DFT results

[HSE06+BSE] CaSc2ZrO6 (space group R3): binding energy Eb of the lowest-energy direct exciton = 0.909 eV, energy of the first bright exciton = 5.298 eV, index of refraction n at a wavelength of 589 nm accounting for electron-hole attraction = 2.132
[DFT (r2SCAN)] BiPuRh (space group Pnma, #62): Rh-site Vzz = 8.13 ×10²¹ V/m², asymmetry parameter η of the Rh EFG tensor = 0.43, Bi-site Vzz = 21.9 ×10²¹ V/m², asymmetry parameter η of the Bi EFG tensor = 0.02, magnitude of CQ(Bi) = 223 MHz, highest nuclear quadrupole resonance frequency of bismuth = 37.2 MHz
[r2SCAN+rVV10] KO3V(010) slab (space group Pbcm, #57): surface energy per unit area = 0.44 J/m2
[PBEsol+DMFT] NiZnTe (space group F-43m): largest long-lived d-shell local moment in the paramagnetic state = 0.039 μB, largest instantaneous d-shell magnetic moment = 0.885 μB, quasi-particle mass in units of the bare band mass = 1.177